Task: estimate the PBEsol result for Te$_{4}$Ti (space group P4/mcc, tetragonal).
Answer: lowest Γ-point phonon frequency excluding acoustic modes (imaginary reported as negative) 66.59 cm⁻¹, mean linear thermal expansivity at 300 K 13.62 ppm/°C, Gruneisen gamma at 300 K 0.984, heat capacity C$_{p}$ at 300 K 122.55 J/(mol K) and entropy at 298.15 K 204.35 J/(mol K)

Task: estimate the r2SCAN, quasi-harmonic to first order, at constant pressure, with the electrons' part, if any result for lithium azide (LiN$_{3}$) (space group C2/m, monoclinic).
Answer: r2SCAN isobaric heat capacity at 300 K 74.0 J/(mol K)

Q: What does r2SCAN give for COSc$_{2}$ (space group R$\bar{3}$m, rhombohedral)?
A: The isochoric heat capacity C$_{V}$ at T = 50 K is 4.0 J/(mol K), the isochoric heat capacity C$_{V}$ at T = 100 K is 24.8 J/(mol K), the isochoric heat capacity C$_{V}$ at T = 200 K is 60.4 J/(mol K), the isochoric heat capacity C$_{V}$ at T = 298 K is 77.6 J/(mol K), the isochoric heat capacity C$_{V}$ at T = 600 K is 93.2 J/(mol K) and the isochoric heat capacity C$_{V}$ at T = 1000 K is 97.2 J/(mol K).

Task: estimate the PBEsol+DMFT result for Pd$_{2}$S (space group P6$_{3}$/mmc, hexagonal).
Answer: electronic specific heat coefficient 4.743 mJ/(mol K²)

Q: What does r2SCAN+rVV10 give for PTe$_{3}$Zr$_{3}$ (space group P2$_{1}$/m, monoclinic)?
A: The energy above the convex hull is 9 meV atom⁻¹, the cohesive energy (E$_{coh}$) is 5.39 eV atom⁻¹, the DOS(E$_{F}$) is 0.42 per eV per atom, the bare Sommerfeld coefficient is 6.93 mJ/(mol K²), the crystal density is 6.48 g cm⁻³ and the formation energy E$_{f}$ calculated with spin–orbit coupling (SOC) is -1.240 eV atom⁻¹.

Task: estimate the PBEsol+DMFT result for Hf2VS2Se3Te (space group Cm).
Answer: electronic specific heat coefficient 30.069 mJ/(mol K²)

Q: What does r2SCAN+U give for Mg$_{14}$MnNiO$_{16}$ (space group Pmmm, orthorhombic)?
A: The S$_{vib}$ at 50 K is 6 J/(mol K), the S$_{vib}$ at 100 K is 51 J/(mol K), the S$_{vib}$ at 200 K is 250 J/(mol K), the S$_{vib}$ at 298 K is 458 J/(mol K), the S$_{vib}$ at 600 K is 934 J/(mol K) and the S$_{vib}$ at 1000 K is 1322 J/(mol K).

Task: estimate the PBEsol+DMFT result for Ti6Al3CN2 (space group C2/m) (on the lattice of Hf6Al3CN2).
Answer: electronic specific heat coefficient 23.00 mJ/(mol K²)

Task: estimate the r2SCAN result for BrF$_{3}$RbSb (space group P$\bar{1}$, triclinic).
Answer: isochoric heat capacity C$_{V}$ at T = 50 K 62.4 J/(mol K), isochoric heat capacity C$_{V}$ at T = 100 K 96.6 J/(mol K), isochoric heat capacity C$_{V}$ at T = 200 K 124.2 J/(mol K), isochoric heat capacity C$_{V}$ at T = 298 K 135.6 J/(mol K), isochoric heat capacity C$_{V}$ at T = 600 K 145.8 J/(mol K) and isochoric heat capacity C$_{V}$ at T = 1000 K 148.2 J/(mol K)

Task: estimate the PBEsol+DMFT result for CHf$_{3}$N$_{2}$Nb (space group Imm2, orthorhombic).
Answer: electronic specific heat coefficient 6.951 mJ/(mol K²)

Task: estimate the r2SCAN result for Pd3Au (space group Imm2).
Answer: energy above the convex hull 42 meV atom⁻¹, cohesive energy (E$_{coh}$) 3.94 eV atom⁻¹, DOS(E$_{F}$) 1.06 per eV per atom, bare Sommerfeld coefficient 10.04 mJ/(mol K²), crystal density 13.7 g cm⁻³ and formation energy E$_{f}$ calculated with spin–orbit coupling (SOC) -0.021 eV atom⁻¹

Task: estimate the r2SCAN result for LiCaSb (space group Pnma).
Answer: isochoric heat capacity C$_{V}$ at T = 50 K 21.6 J/(mol K), isochoric heat capacity C$_{V}$ at T = 100 K 44.1 J/(mol K), isochoric heat capacity C$_{V}$ at T = 200 K 62.7 J/(mol K), isochoric heat capacity C$_{V}$ at T = 298 K 68.7 J/(mol K), isochoric heat capacity C$_{V}$ at T = 600 K 73.2 J/(mol K) and isochoric heat capacity C$_{V}$ at T = 1000 K 74.1 J/(mol K)

Q: What does r2SCAN give for UCo4Sn (space group F-43m)?
A: The energy above the convex hull is 98 meV atom⁻¹, the cohesive energy (E$_{coh}$) is 4.61 eV atom⁻¹, the DOS(E$_{F}$) is 1.23 per eV per atom, the bare Sommerfeld coefficient is 17.46 mJ/(mol K²), the crystal density is 11.23 g cm⁻³ and the formation energy E$_{f}$ calculated with spin–orbit coupling (SOC) is -0.030 eV atom⁻¹.

Task: estimate the r2SCAN result for BaPr$_{2}$S$_{5}$Zn (space group I4/mcm, tetragonal).
Answer: S$_{vib}$ at 50 K 37.8 J/(mol K), S$_{vib}$ at 100 K 114.3 J/(mol K), S$_{vib}$ at 200 K 234.0 J/(mol K), S$_{vib}$ at 298 K 315.0 J/(mol K), S$_{vib}$ at 600 K 466.2 J/(mol K) and S$_{vib}$ at 1000 K 579.6 J/(mol K)

Task: estimate the r2SCAN result for AlAu$_{4}$MgZn$_{2}$ (space group R$\bar{3}$m, rhombohedral).
Answer: energy above the convex hull 27 meV atom⁻¹, cohesive energy (E$_{coh}$) 3.10 eV atom⁻¹, DOS(E$_{F}$) 0.24 per eV per atom, bare Sommerfeld coefficient 4.48 mJ/(mol K²), crystal density 12.47 g cm⁻³ and formation energy E$_{f}$ calculated with spin–orbit coupling (SOC) -0.367 eV atom⁻¹

Task: estimate the r2SCAN result for ThMn12-type Fe$_{12}$Zr.
Answer: energy above the convex hull 51 meV atom⁻¹, cohesive energy (E$_{coh}$) 4.74 eV atom⁻¹, DOS(E$_{F}$) 0.54 per eV per atom, bare Sommerfeld coefficient 16.6 mJ/(mol K²) and crystal density 7.61 g cm⁻³

Task: estimate the r2SCAN, harmonic, at constant volume result for Er$_{4}$GaS$_{2}$ (space group Cmcm, orthorhombic).
Answer: r²SCAN-calculated harmonic lattice heat capacity C$_{v}$ at 298 K 163.8 J/(mol K)

Q: What does r2SCAN give for PtY$_{4}$ (space group I4/m, tetragonal)?
A: The energy above the convex hull is 75 meV atom⁻¹, the cohesive energy (E$_{coh}$) is 4.96 eV atom⁻¹, the DOS(E$_{F}$) is 0.56 per eV per atom, the bare Sommerfeld coefficient is 6.55 mJ/(mol K²), the crystal density is 6.40 g cm⁻³ and the formation energy E$_{f}$ calculated with spin–orbit coupling (SOC) is -0.521 eV atom⁻¹.

Task: estimate the r2SCAN+rVV10 result for BiScTe$_{3}$ (space group R3m, rhombohedral).
Answer: isochoric heat capacity C$_{V}$ at T = 50 K 64.5 J/(mol K), isochoric heat capacity C$_{V}$ at T = 100 K 100.5 J/(mol K), isochoric heat capacity C$_{V}$ at T = 200 K 117.5 J/(mol K), isochoric heat capacity C$_{V}$ at T = 298 K 121.5 J/(mol K), isochoric heat capacity C$_{V}$ at T = 600 K 124.0 J/(mol K) and isochoric heat capacity C$_{V}$ at T = 1000 K 124.5 J/(mol K)

Q: What does PBEsol+DMFT give for ZrTi2S (space group Cmcm)?
A: The electronic specific heat coefficient is 7.164 mJ/(mol K²).

Q: What does r2SCAN give for Au$_{3}$RbTl$_{4}$ (space group P4/mmm, tetragonal)?
A: The energy above the convex hull is 15 meV atom⁻¹, the cohesive energy (E$_{coh}$) is 2.57 eV atom⁻¹, the DOS(E$_{F}$) is 0.41 per eV per atom, the bare Sommerfeld coefficient is 7.68 mJ/(mol K²), the crystal density is 10.88 g cm⁻³ and the formation energy E$_{f}$ calculated with spin–orbit coupling (SOC) is -0.130 eV atom⁻¹.

Task: estimate the PBEsol+DMFT result for Al$_{3}$CoGe$_{2}$Sc$_{3}$ (space group P$\bar{6}$2m, hexagonal).
Answer: electronic specific heat coefficient 7.506 mJ/(mol K²)

Q: What does r2SCAN give for Fe$_{0.7}$W$_{0.06}$B$_{0.24}$ metallic glass (remark: a learned potential made the glass)?
A: The S$_{vib}$(300 K) is 2.90 k_B per atom and the phonon zero-point energy is 51.2 meV atom⁻¹.

Q: What does r2SCAN give for ordered ZnSe$_{0.5}$S$_{0.5}$ (space group P3m1, trigonal)?
A: The 300 K volume is 21.33 A^3/atom, the density at 300 K is 4.71 g cm⁻³, the static bulk modulus B$_{0}$ is 71 GPa, the bulk modulus at 0 K is 70 GPa, the bulk modulus at 300 K is 69 GPa and the heat capacity C$_{p}$ at 300 K is 46.6 J/(mol K).